yttrium palladium silicide YPdSi (Pmmn) | DFT-r2SCAN (remark: metallic, and in good metals electrons carry most of the heat) | bulk/shear modulus ratio: 2.03 | longitudinal acoustic velocity: 5.45 km/s | transverse elastic wave velocity v$_{t}$: 2.97 km/s | mean acoustic wave velocity: 3.31 km/s | Debye temperature θ$_{D}$: 371 K | theoretical minimum κ$_{L}$: 0.90 W/m·K
yttrium gallium germanide Y$_{8}$GaGe$_{5}$ (I$\bar{4}$) | DFT-r2SCAN | density of electronic states at ε$_{F}$: 0.52 per eV per atom
WMoTeSe$_{3}$ (P3m1) | r2SCAN shifted to the HSE06 gap with spin–orbit coupling | calculated E$_{onset}$ − E$_{g}$: 0.61 eV | direct absorption edge (α = 10 μm⁻¹): 1.79 eV | direct absorption coefficient at 589 nm: 17 per μm | ideal solar cell efficiency for a 0.5 μm thick absorber with direct absorption only: 13.6 %
tetragonal PbClF(001)/hexagonal AcBr$_{3}$(10$\bar{1}$1) | r2SCAN+rVV10 | separation work: 0.31 J m⁻² | closest atomic contact across the interface: 3.06 Å | dipole potential step across the interface: -0.30 eV
intermetallic Ta$_{5}$Au (C2/m) | DFT-r2SCAN | mean distance between the gold site and the 8 closest atoms: 2.878 Å
Cu$_{3}$SiS$_{4}$ (I$\bar{4}$2m) | DFT-r2SCAN | ε″ (interband, 0.5 eV): 16 | ε″ (interband, 0.75 eV): 6.7 | ε″ (interband, 1 eV): 3.1 | ε″ (interband, 1.25 eV): 1.3 | ε″ (interband, 1.5 eV): 0.95 | ε″ (interband, 2 eV): 0.39
MgZr2Pd2 (P4/mbm) | DFT-r2SCAN | rigidity modulus: 42.3 GPa | Young's modulus E: 114 GPa | Poisson's ratio: 0.35 | calculated density: 7.20 g cm⁻³ | bulk modulus −V(∂P/∂V): 123 GPa | elastic anisotropy (universal index): 0.41
Ba2TaO4 (I4/mmm) | DFT-r2SCAN | DOS within ~0.2 eV of E$_{F}$: 0.299 states/eV per atom
intermetallic Ag$_{2}$Au$_{4}$Zn (Cmmm) | DFT-r2SCAN | first-neighbor distance r(Au–Zn): 2.72 Å | shortest Ag–Ag distance: 2.80 Å | shortest Au–Au distance: 2.87 Å
LiTiSn(PO4)3 (R3c) | DFT-r2SCAN | unsigned quadrupole coupling constant (QCC) of Ti: 2.54 MHz | highest NQR transition frequency for Ti: 0.544 MHz | electric field gradient (EFG) V$_{zz}$ at tin nuclei: 1.11 ×10²¹ V/m² | (V$_{xx}$ − V$_{yy}$)/V$_{zz}$ at the Sn site: 0.00 | electric field gradient (EFG) V$_{zz}$ at phosphorus nuclei: 1.09 ×10²¹ V/m² | (V$_{xx}$ − V$_{yy}$)/V$_{zz}$ at the P site: 0.41
Ni2AuSn2 (P3m1) | DFT-HSE06 (remark: without LO-TO splitting) | top zone-centre optical mode: 238 cm⁻¹
yttrium cobalt nickel boride Y$_{2}$Co$_{2}$NiB$_{6}$ (Cmmm) | DFT-r2SCAN | volume per atom: 10.4 Å³ per atom